Computed values

DFT-r2SCAN run on hR24-WB3 (R-3m) finished: cell volume (hexagonal axes, Z = 6) = 219.4 Å³
PET-OMat-S (machine-learned potential) run on Ta2W3CrN6 (C2/m, monoclinic) finished: volume of the conventional unit cell = 242.8 Å³, number of formula units Z = 2
EAM (force field) run on MgAg2Al2 (P-1, triclinic) (remark: doubtful: it relaxed to a cell whose proportions differ from the given one's by over 8%) finished: cell volume (Z = 1) = 91.73 Å³, volume per atom = 18.35 Å³
DFT-r2SCAN run on Ca3Ag2InAl6 (R-3m, rhombohedral) finished: unit cell volume (hexagonal axes, 36 atoms) = 749.5 Å³
DFT-r2SCAN run on Pd2Cd5In (P3m1) finished: cell volume V (Z = 1) = 161.3 Å³, volume per atom = 20.17 Å³
DFT-r2SCAN run on rhombohedral mercury titanate (R3c, rhombohedral) finished: unit-cell volume (hexagonal axes, 30 atoms) = 346.2 Å³, volume per atom = 11.54 Å³
DFT-r2SCAN run on Hf3Zr2CN4 (I4mm, tetragonal) finished: volume of the unit cell = 239.6 Å³, number of formula units Z = 2
DFT-PBE run on tungsten mononitride (P63/mmc, hexagonal) finished: unit cell volume = 40.37 Å³, number of formula units Z = 2
PET-MAD-S 1.6 (machine-learned potential) run on Sc2InSe (R3m, rhombohedral) finished: volume of the conventional unit cell (hexagonal axes, Z = 3) = 270.2 Å³, volume per atom = 22.52 Å³
DFT-HSE06 run on W3Ta2TiAl2 (Pm) finished: unit-cell volume (8 atoms) = 128.2 Å³
r2SCAN+D3(BJ) run on GeSeTe (P3m1, trigonal) finished: cell volume = 76.50 Å³, number of atoms in the cell = 3, volume per atom = 25.50 Å³
r2SCAN+U run on Cs3NiO2(O2)2 (C2/c, monoclinic) finished: cell volume V = 908.8 Å³, number of atoms in the cell = 40
PET-OMAD-S+D3(BJ) (machine-learned potential) run on BeCd6S7 (R3, rhombohedral) finished: volume of the conventional unit cell (hexagonal axes, 42 atoms) = 929.7 Å³, volume per atom = 22.13 Å³
DFT (LDA) run on NiCuAl2 (R3m, rhombohedral) finished: unit cell volume (hexagonal axes, 12 atoms) = 152.7 Å³
MACE-MPA-0 (machine-learned potential) run on CoSi2 (P6/mmm) finished: cell volume = 36.20 Å³, number of atoms in the cell = 3
PET-OMat-S+D3(BJ) (machine-learned potential) run on zinc-blende AlP (F-43m) finished: volume of the conventional unit cell (8 atoms) = 162.1 Å³
DFT-r2SCAN run on Mo2Au (I4/mmm, tetragonal) finished: unit cell volume (6 atoms) = 96.89 Å³
MACE-MPA-0 (machine-learned potential) run on Cs3Sr (Pm-3m, cubic) finished: unit-cell volume = 384.1 Å³, number of formula units Z = 1
DFT-r2SCAN run on Cs2NaAsBr2Cl4 (I4/mmm, tetragonal) finished: volume of the conventional unit cell = 619.5 Å³, number of atoms in the cell = 20
DFT-r2SCAN run on CsRbNiBr5 (Imm2) finished: volume of the conventional unit cell = 579.1 Å³, number of atoms in the cell = 16
DFT (LDA) run on Ga3Al3As3Sb2P (P31m, trigonal) finished: volume of the conventional unit cell (Z = 1) = 282.8 Å³
PBE+U run on LiCrVO3 (C2/m, monoclinic) finished: unit-cell volume = 229.0 Å³, number of atoms in the cell = 24, volume per atom = 9.540 Å³
PET-OMat-S (machine-learned potential) run on Y3PdGa2 (P4/mmm, tetragonal) finished: unit cell volume (Z = 1) = 135.4 Å³
DFT-r2SCAN run on Mg2Zn2SnPbO8 (C2/m, monoclinic) finished: conventional cell volume (Z = 2) = 330.8 Å³
DFT-r2SCAN run on BiInSn2O8 (Immm, orthorhombic) finished: unit cell volume (24 atoms) = 305.5 Å³, volume per atom = 12.73 Å³
DFT-HSE06 run on ZnMn2Ti3(PO4)6 (R3) finished: volume of the unit cell (hexagonal axes, Z = 3) = 1331 Å³, volume per atom = 12.32 Å³
r2SCAN+rVV10 run on Rb2NaRhF6 (Fm-3m, cubic) finished: unit cell volume = 593.6 Å³, number of atoms in the cell = 40, volume per atom = 14.84 Å³
r2SCAN+U run on CsCuVF6 (C2/c, monoclinic) finished: volume of the unit cell = 561.6 Å³, number of formula units Z = 4
r2SCAN+rVV10 run on SbTe2 (P21/c, monoclinic) finished: volume of the conventional unit cell (24 atoms) = 817.0 Å³
EAM (force field) run on Ti3AlCo4 (Im-3m, cubic) finished: unit cell volume = 224.4 Å³, number of formula units Z = 2, volume per atom = 14.02 Å³
DFT-PBEsol run on Zr2VNb2N5 (R3m, rhombohedral) finished: conventional cell volume (hexagonal axes) = 317.5 Å³, number of atoms in the cell = 30, volume per atom = 10.58 Å³
PET-MAD-S 1.6+D3(BJ) (machine-learned potential) run on In2Ga2S3Se (P3m1, trigonal) finished: unit cell volume = 196.3 Å³, number of atoms in the cell = 8